| formula | space group | case | theory | remark | result | experiment |
|---|---|---|---|---|---|---|
| Ba4SbP | C2/c | - | r2SCAN+rVV10 | - | field gradient Vzz (Sb) 4.86 ×10²¹ V/m²; field gradient's asymmetry (Sb) 0.91; quadrupole coupling size (Sb) 63.8 MHz; highest NQR line (Sb) 17.1 MHz; field gradient Vzz (P) -1.01 ×10²¹ V/m²; field gradient's asymmetry (P) 0.07 | - |
| TiPt2S3Se3 | P3m1 | -1.5% (0001) biaxial strain | TM | doubtful: the gap is so narrow that the bands may be crossed or inverted | calculated smallest direct gap 0.341 eV | - |
| Y3ZrN4 | Cmmm | - | r2SCAN | - | field gradient Vzz (Zr) -2.03 ×10²¹ V/m²; field gradient's asymmetry (Zr) 0.58; quadrupole coupling size (Zr) 8.62 MHz; highest NQR line (Zr) 2.45 MHz | - |
| TiTaMn2 | Fm-3m | - | r2SCAN + spin-orbit coupling | - | spin magnetisation 0.13 T | - |
| V3PN (001) surface | Cmcm | VP-terminated, with V beneath | r2SCAN | - | work function 4.05 eV | - |
| CrBe2 Laves phase | - | - | r2SCAN | - | largest spin moment within a sphere 2.65 μB | - |
| AgAuP3 | C2/m | - | r2SCAN | By 300 K the gap moves by over half of itself, which is too much for a theory of second order | band gap at 300 K in r2SCAN 0.35 eV | - |
| Ga3Al3B2P8 | R3m | - | PBEsol | - | volume 18.1 Å³/atom | - |
| CdS (cadmium sulfide) | P42/mnm | (110) face, 7.5 Å thick film | PBEsol | - | work function 4.90 eV | CdS (wurtzite, P63mc): work function 4.4 eV (n-type) |
| V2In | I4/mmm | - | PBEsol | - | lowest optical phonon at the zone centre (negative if imaginary) 164.2 cm⁻¹; resistivity from phonons at 300 K (in the basal plane) 11.67 μΩ cm; resistivity from phonons at 300 K (along c) 78.55 μΩ cm; electron-phonon coupling constant λ 0.257; electrons' mean free path at 300 K 7.519 nm | - |
| HgBeS2 | I-42d | - | r2SCAN | - | density 5.92 g/cm³; energy above competing phases 45 meV/atom; cohesive energy 3.23 eV/atom | - |
| La2Ir5Ga2 | R-3m | - | r2SCAN | - | shear modulus 79.9 GPa; Young's modulus 210 GPa; Poisson ratio 0.31; density 14 g/cm³; hydrostatic bulk modulus 185 GPa; universal anisotropy index 0.16 | - |
| BaHf0.75Ge0.25O3/LaAl0.5Y0.5O3 heterojunction, strained to BaHf0.75Ge0.25O3 (001) | - | - | a dielectric-dependent hybrid + spin-orbit coupling | - | hole barrier from the first layer into the second -0.373 eV; calculated first layer's gap 5.848 eV; calculated second layer's gap 6.539 eV | - |
| B2 ScPt (221) surface | - | - | PBEsol | - | surface energy 1.51 J/m2 | - |
| I-4 BAsO4(100) on F-43m InSb(110) | - | - | r2SCAN+rVV10 with HSE06 band edges | - | valence offset (film less substrate) -6.48 eV; conduction offset (film less substrate) 0.171 eV | - |
| Ca2ZrPd9 | P4/mmm | - | r2SCAN | - | resistivity times mean free path along worst axis 20.3 ×10⁻¹⁶ Ω m² | - |
| ZrSn2S4Se2 | P3m1 | -3% uniaxial strain along [11-20] | rVV10 | without LO-TO splitting | highest zone-center phonon 330 cm-1 | - |
| K3Tl(SO4)2 | P-3m1 | - | r2SCAN | - | energy above hull 47 meV/atom; cohesive energy 4.21 eV/atom; density 3.56 g/cm³; formation energy with spin-orbit coupling -1.819 eV/atom | - |
| Y4NiGa | P21/m | - | r2SCAN | - | magnetic moment 0.00 μB/atom | - |
| BaMgAuZn2 | Imm2 | - | r2SCAN | - | reflectance (450 nm) 57 %; reflectance (550 nm) 60 %; reflectance (633 nm) 73 %; reflectance (650 nm) 75 % | - |
| Sr10FeRu4O20 | I4/m | - | r2SCAN+U | - | mean phonon frequency 285 cm-1; Debye temperature of the mean phonon frequency 546 K; widest phonon gap 21 cm-1; zero point energy 53.0 meV/atom; isochoric specific heat at 298 K 0.440 J/(g K) | - |
| CaLa2AgAl3Ge2 | Amm2 | - | r2SCAN+SOC | - | density of states within about 0.2 eV of the Fermi level 0.435 states/eV per atom | - |
| YMn2CP | Cmcm | - | r2SCAN + spin-orbit coupling | - | magnetic anisotropy constant 0.32 MJ/m³; magnetic anisotropy energy 0.070 meV per magnetic atom | - |
| YSeF (yttrium fluoroselenide) | P4/nmm | - | SevenNet-l3i5 (machine-learned potential) | - | formation energy -2.44 eV/atom | - |